[r2SCAN meta-GGA] La3BeInS7 (#173): dNN(Be–S) = 2.14 Å, dNN(In–S) = 2.59 Å, dNN(La–S) = 2.79 Å
[r2SCAN meta-GGA] TiNiGa (#194): calculated band gap = 0.00 eV